First-principles data

At the HSE06 level, interstitial chlorine at the C54 TiSi2(311)/Si(111) interface (1.3×10¹⁴ per cm²) (remark: another sort of site lies lower; the contact is strongly strained; an idealized interface; the same calculation in r2SCAN failed its lab check) shows a solute segregation energy ΔE_seg referenced to a bulk-like site in Si of -1.82 eV, a difference in dopant formation energy, interface minus bulk C54-TiSi2 of -3.55 eV and a dopant transfer energy from bulk Si to bulk C54-TiSi2 of 1.73 eV. According to r²SCAN, Zn impurity at the Ga site of the ZrB2(0001)/GaN(0001) heterointerface (0.71×10¹⁴ per cm²) (remark: the reference site may not be converged; an idealized interface; this method failed its lab check on Si and Ge) has an interfacial segregation energy relative to bulk GaN of -0.41 eV. At the r²SCAN level, Pt_W at the WSi2(110)/Si(111) interface (0.49×10¹⁴ per cm²) (remark: another sort of site lies lower; the contact is strongly strained; an idealized interface; this method failed its lab check) shows an interfacial segregation energy relative to bulk WSi2 of -1.58 eV. According to HSE06, substitutional N on the Si site at the CoSi2(001)/Si(001) interface, sevenfold structure (1.69×10¹⁴ per cm²) (remark: another sort of site lies lower; the contact is strongly strained; a lone dopant may differ; an idealized interface; the same calculation in r2SCAN failed its lab check) has an interfacial segregation energy relative to bulk CoSi2 of -2.93 eV. At the HSE06 level, nitrogen impurity on the C site at the 4H-SiC(0001)/Ti3SiC2(0001) interface (3.05×10¹⁴ per cm²) (remark: the reference site may not be converged; an idealized interface; the same calculation in r2SCAN failed its lab check on Si and Ge) shows an E_seg (bulk 4H-SiC → interface) of -1.99 eV, an interfacial segregation energy relative to bulk Ti3SiC2 of -0.07 eV and an impurity partitioning energy in Ti3SiC2 with respect to bulk 4H-SiC of -1.92 eV. According to r²SCAN, Sn replacing Al or Ga at the interface of Al0.25Ga0.75N grown on GaN(0001) (2.85×10¹⁴ per cm²) has an interfacial segregation energy relative to bulk GaN of 0.03 eV, an interfacial segregation energy relative to bulk Al0.25Ga0.75N of -0.06 eV and an E(dopant in Al0.25Ga0.75N) − E(dopant in GaN) of 0.09 eV. At the r²SCAN level, chlorine at an interfacial interstitial position in the MoSi2(110)/Si(001) contact (0.56×10¹⁴ per cm²) (remark: another sort of site lies lower; an idealized interface; this method failed its lab check) shows a solute segregation energy ΔE_seg referenced to a bulk-like site in Si of -2.37 eV, an interfacial segregation energy relative to bulk MoSi2 of -7.93 eV and a ΔSBH for electrons (doped − undoped) of 0.03 eV. At the r²SCAN level, interfacial boron impurity on silicon lattice sites, epitaxial CoSi2(111) on Si(111), type A (1.95×10¹⁴ per cm²) (remark: another sort of site lies lower; a nearly equal site gives another shift; the contact is strongly strained; the reference site may not be converged; a lone dopant may differ; an idealized interface; this method failed its lab check) shows a solute segregation energy ΔE_seg referenced to a bulk-like site in Si of -0.47 eV, an interfacial segregation energy relative to bulk CoSi2 of -0.97 eV and a site energy inside CoSi2 with respect to that inside Si of 0.50 eV. At the HSE06 level, (010)-oriented ZrSi2 contact on (001)-oriented silicon, with gallium substituted for silicon at the interface (1.69×10¹⁴ per cm²) (remark: the contact is strongly strained; the reference site may not be converged; a lone dopant may differ; an idealized interface; the same calculation in r2SCAN failed its lab check) shows a solute segregation energy ΔE_seg referenced to a bulk-like site in Si of -1.10 eV, an interfacial segregation energy relative to bulk ZrSi2 of 0.14 eV and a site energy inside ZrSi2 with respect to that inside Si of -1.24 eV. According to r²SCAN, CoSi2(001)/Si(001) interface, sevenfold-coordinated structure, with Mo substituted for Co (1.69×10¹⁴ per cm²) (remark: another sort of site lies lower; the contact is strongly strained; a lone dopant may differ; an idealized interface; this method failed its lab check) has an interfacial segregation energy relative to bulk CoSi2 of -0.88 eV. According to HSE06, N replacing Si at the interface between Si(001) and SiO2, dimer interface model (1.69×10¹⁴ per cm²) (remark: another sort of site lies lower; a lone dopant may differ; an idealized interface; this method failed its lab check) has a solute segregation energy ΔE_seg referenced to a bulk-like site in Si of -1.11 eV and a ΔV_dopant (electron energy, SiO2 − Si) of -0.04 eV. At the r²SCAN level, (010)-oriented NiSi contact on (001)-oriented silicon, with gallium substituted for silicon at the interface (1.69×10¹⁴ per cm²) (remark: an idealized interface; this method failed its lab check) shows a solute segregation energy ΔE_seg referenced to a bulk-like site in Si of -0.94 eV, an interfacial segregation energy relative to bulk NiSi of -0.22 eV, a site energy inside NiSi with respect to that inside Si of -0.72 eV and a ΔSBH for electrons (doped − undoped) of 0.03 eV. At the r²SCAN level, Sb in place of As at the interface of Pd(001) on GaAs(001) (1.56×10¹⁴ per cm²) (remark: an idealized interface; this method failed its lab check on Si and Ge) shows an interfacial segregation energy relative to bulk GaAs of -0.25 eV and a ΔSBH for electrons (doped − undoped) of 0.03 eV. At the r²SCAN level, P segregated at the SiO2/Si(110) interface on the Si site, graded interface model (1.59×10¹⁴ per cm²) (remark: a nearly equal site gives another shift; an idealized interface; this method failed its lab check) shows a solute segregation energy ΔE_seg referenced to a bulk-like site in Si of -0.01 eV. According to r²SCAN, W_Ni at the NiSi(100)/Si(111) interface (0.65×10¹⁴ per cm²) (remark: the contact is strongly strained; an idealized interface; this method failed its lab check) has an interfacial segregation energy relative to bulk NiSi of -0.71 eV. At the HSE06 level, interfacial indium impurity on silicon lattice sites, epitaxial NiSi2(111) on Si(111), type A (1.95×10¹⁴ per cm²) (remark: an idealized interface; the same calculation in r2SCAN failed its lab check) shows a solute segregation energy ΔE_seg referenced to a bulk-like site in Si of -0.98 eV, an interfacial segregation energy relative to bulk NiSi2 of 0.04 eV, a site energy inside NiSi2 with respect to that inside Si of -1.02 eV and a ΔSBH for electrons (doped − undoped) of 0.07 eV.